Simulation summary

Formula, Space group, Theory, Result
orthorhombic Ru2SnP, Pmmn, DFT (r2SCAN), cell volume (Z = 2) 129.0 Å³
rhombohedral GaCdInO4, R3m, SevenNet-0 (machine-learned potential), cell volume V (hexagonal axes) 279.3 Å³; number of atoms in the cell 21
cubic Cs2PdH6, Fm-3m, DFT (r2SCAN), unit cell volume 729.0 Å³; number of atoms in the cell 36
monoclinic Mo2O5Cl2, C2/m, r2SCAN+D4, cell volume V (18 atoms) 326.2 Å³
tetragonal RhNiAl2, P4/mmm, DFT (r2SCAN), volume of the unit cell (Z = 1) 50.07 Å³
monoclinic LaHS2, P21/m, PET-MAD-S 1.6 (machine-learned potential), unit cell volume 178.8 Å³; number of formula units Z 2
trigonal LiLu3Cu2S6, P31m, DFT (r2SCAN), volume of the conventional unit cell 239.3 Å³; number of atoms in the cell 12
hexagonal IrSF, P61, r2SCAN+rVV10, unit cell volume 285.7 Å³; number of formula units Z 6